According to Boltzmann equation in r2SCAN+U, with Cu's mass set to 107.9, monoclinic Ca$_{2}$CuNi$_{2}$V$_{3}$O$_{12}$ [#14] (temperature: 300, mass of: Cu, mass: 107.9) (remark: without scattering by spins) has a lattice thermal conductivity along b at 300 K by the Boltzmann equation in r2SCAN+U, with one element's mass changed of 1.67 W/(m K) and a lattice thermal conductivity along c at 300 K by the Boltzmann equation in r2SCAN+U, with one element's mass changed of 2.04 W/(m K).